SnAuBiTe3 in P2_1/m by r²SCAN+rVV10 => hole effective mass along b 0.10 m0, hole effective mass m_h* at 9° to the [101] axis 0.81 m0, effective hole mass m_h parallel to [10−1] 2.8 m0
yellow-phase cesium tin triiodide by r²SCAN+rVV10 and r²SCAN => hole Fröhlich coupling constant 4.13, hole polaron stabilization energy 57 meV, effective mass of the hole polaron 2.0 m0, average LO phonon energy 13 meV
GeSi4C in Cm by PET-OMAD-S (machine-learned potential) => Hill shear modulus 66.42 GPa, modulus of elasticity (Hill average) 165.8 GPa, Poisson's ratio ν_H in the Hill approximation 0.248, estimated Vickers hardness (empirical correlation) 10.03 GPa, longitudinal wave velocity of the polycrystalline aggregate 7.767 km/s, transverse sound velocity v_t of the polycrystalline aggregate 4.497 km/s
BaInAlF6 in P3m1 by r²SCAN => upper-bound estimate of the polarization reversal barrier E_b 345 meV per atom, upper limit on the depth of the polar energy well 94.1 meV per atom, upper bound on the theoretical polarization switching field 103 MV/cm, energy difference ΔE (non-polar reference minus polar structure) 345 meV per atom